Simulation summary

Compound, Symmetry, Theory, Result
Mn₁₂P₇, No. 174, DFT-r2SCAN, energy above the convex hull 16 meV/atom; E_coh per atom 3.83 eV per atom; DOS at the Fermi level 0.45 per eV per atom; band-structure Sommerfeld coefficient γ_band 20.1 mJ/(mol K²); ρ_calc 6.32 g/cm³
CaCoGa3, I4mm, DFT-r2SCAN, energy above the convex hull 132 meV/atom; E_coh per atom 3.37 eV per atom; DOS at the Fermi level 0.59 per eV per atom; band-structure Sommerfeld coefficient γ_band 6.95 mJ/(mol K²); ρ_calc 5.67 g/cm³
Ag₂K₂Br₅, No. 123, r2SCAN+rVV10, energy above the convex hull 37 meV/atom; E_coh per atom 2.80 eV per atom; DOS at the Fermi level 0.21 per eV per atom; band-structure Sommerfeld coefficient γ_band 4.50 mJ/(mol K²); ρ_calc 4.14 g/cm³
Os₃PaRb₂O₁₂, No. 5, DFT-r2SCAN, energy above the convex hull 28 meV/atom; E_coh per atom 5.51 eV per atom; DOS at the Fermi level 0.30 per eV per atom; band-structure Sommerfeld coefficient γ_band 12.8 mJ/(mol K²); ρ_calc 6.87 g/cm³; E_form (SOC) -1.842 eV per atom